Cu$_2$VO$_3$(PO$_4$) [#8] | PBEsol | W (frontier d band): 0.97 eV | largest hopping integral in the frontier d bands: 0.138 eV | number of dimensions spanned by the strong hopping paths: 2 | frontier d-level spread: 0.00 eV